First-principles data

When the point defect F_O in cubic magnesium peroxide (reservoirs: phases into which the host would decompose) is calculated with r²SCAN with HSE06 band edges (remark: further charges may be stable), the formation energy with Fermi level at valence band top (charge -1) is 3.69 eV.

We ran r²SCAN with HSE06 band edges on the point defect P_Si in LSO (LSO) (Δμ at the growth limit of lowest defect ΔHf) (remark: further charges may be stable) and found that its formation energy with Fermi level at valence band top (charge +1) is -3.54 eV and its formation energy with Fermi level at valence band top (charge -1) is 6.96 eV.

When the point defect Vac_K in AgK₂O₉Sb₃ [Pn-3] (Δμ at the growth limit of lowest defect ΔHf) is calculated with r²SCAN with HSE06 band edges (remark: further charges may be stable), the formation energy with Fermi level at valence band top (charge 0) is 0.75 eV and the formation energy with Fermi level at valence band top (charge -1) is 2.01 eV.

We ran r²SCAN with HSE06 band edges on N on O's site in Bi12TiO20 [I23] (site 8c at 0.19 0.19 0.19, in the growth that favours it most) and found that its formation energy with Fermi level at valence band top (charge +3) is -0.39 eV, its formation energy with Fermi level at valence band top (charge +2) is 0.84 eV, its formation energy with Fermi level at valence band top (charge 0) is 3.50 eV and its formation energy with Fermi level at valence band top (charge -1) is 4.54 eV.